Computed values

SnNi2Y5 [I4/mcm, No. 140]
functional: r²SCAN
hull distance: 34 meV per atom
crystal binding energy relative to isolated atoms: 4.60 eV per atom
N(EF): 0.91 per eV per atom
bare Sommerfeld coefficient: 17.12 mJ/(mol K²)
theoretical density: 5.73 g/cm^3
heat of formation with spin-orbit effects included: -0.459 eV per atom

Hf2ScP3 [Pnma, No. 62]
functional: r²SCAN
hull distance: 28 meV per atom
crystal binding energy relative to isolated atoms: 5.99 eV per atom
N(EF): 0.36 per eV per atom
bare Sommerfeld coefficient: 5.16 mJ/(mol K²)
theoretical density: 7.59 g/cm^3
heat of formation with spin-orbit effects included: -1.503 eV per atom